Computed values

EuSO4 (space group Pnma, no. 62) by r2SCAN meta-GGA => volume of the conventional unit cell (24 atoms) 307.4 Å³
Bi3SbO2S4 (space group Cm, no. 8) by r2SCAN meta-GGA => volume of the conventional unit cell 474.6 Å³, number of formula units Z 2, volume per atom 23.73 Å³
Ga5AlP4As2 (space group Cm) by PET-OMat-S+D3(BJ) (machine-learned potential) => volume of the conventional unit cell (24 atoms) 504.8 Å³, volume per atom 21.03 Å³
UNiP (space group P63/mmc) by r2SCAN meta-GGA => volume of the conventional unit cell 103.0 Å³, number of formula units Z 2
Pb2In2S3Po2 (space group P-3m1, no. 164) by rVV10 => volume of the conventional unit cell (9 atoms) 263.8 Å³
MnPt2Ni4 (space group C2/m, no. 12) by DFT (PBEsol) => volume of the conventional unit cell 171.1 Å³, number of formula units Z 2, volume per atom 12.22 Å³
Mg14SiBi (space group Amm2) by PET-OMAD-S (machine-learned potential) => volume of the conventional unit cell 711.9 Å³, number of formula units Z 2
CrCoP (space group P-62m, no. 189) by r2SCAN meta-GGA => volume of the conventional unit cell (9 atoms) 103.2 Å³
K4P2O6·4H2O (space group Cc) by r²SCAN+rVV10 => volume of the conventional unit cell 1138 Å³, number of atoms in the cell 96
Mg15Zn (space group P-6m2, no. 187) by r2SCAN meta-GGA => volume of the conventional unit cell 350.2 Å³, number of formula units Z 1, volume per atom 21.89 Å³
Ba2CaFeO6 (space group Fm-3m, no. 225) by MACE-MPA-0 (machine-learned potential) => volume of the conventional unit cell (40 atoms) 580.4 Å³
Mg2ZrLi (space group P4/mmm, no. 123) by r2SCAN meta-GGA => volume of the conventional unit cell 85.62 Å³, number of formula units Z 1